First-principles data

## AsBi$_2$S$_2$ (space group C2/m), vacant As site (VAs), under the most favorable growth conditions for the defect
r2SCAN+rVV10 with HSE06 band edges results
energy of formation for net charge +2 with the electron chemical potential at the VBM: 1.90 eV
energy of formation for net charge +1 with the electron chemical potential at the VBM: 0.96 eV
energy of formation for net charge 0 with the electron chemical potential at the VBM: 1.37 eV
energy of formation for net charge -1 with the electron chemical potential at the VBM: 1.84 eV

## Lu$_6$O$_{12}$W (space group R$\bar{3}$), substitutional Zr impurity at the Lu site (ZrLu), under the most favorable growth conditions for the defect
r2SCAN with HSE06 band edges results
remark: further charges may be stable
energy of formation for net charge +1 with the electron chemical potential at the VBM: -3.20 eV
energy of formation for net charge 0 with the electron chemical potential at the VBM: 0.01 eV